{"formula": "Hg3BeSe4", "sg": "I-42m, No. 121", "case": "temperature: 300", "xc": "Boltzmann equation in the hybrid HSE06", "mean phonon thermal conductivity at 300 K from Boltzmann transport with the HSE06 hybrid functional [W/(m K)]": 1.03, "HSE06-BTE phonon thermal conductivity at 300 K, minimised over all directions [W/(m K)]": 0.98, "κph anisotropy ratio (max/min, 300 K, HSE06-BTE)": 1.07, "mode-averaged relative phonon linewidth ⟨Γ/ω⟩ (HSE06 + BTE, 300 K) [%]": 5.79, "ratio of coherences' conductivity κC to total lattice thermal conductivity at 300 K (Boltzmann equation, HSE06) [%]": 10.94}
{"formula": "Li4Al3Te6I", "sg": "R3, No. 146", "case": "temperature: 300", "xc": "Boltzmann equation in the hybrid HSE06", "mean phonon thermal conductivity at 300 K from Boltzmann transport with the HSE06 hybrid functional [W/(m K)]": 4.11, "HSE06-BTE phonon thermal conductivity at 300 K, minimised over all directions [W/(m K)]": 3.95, "κph anisotropy ratio (max/min, 300 K, HSE06-BTE)": 1.12, "mean phonon Γ/ω (HSE06, 300 K) [%]": 1.6, "ratio of coherences' conductivity κC to total lattice thermal conductivity at 300 K (Boltzmann equation, HSE06) [%]": 2.17}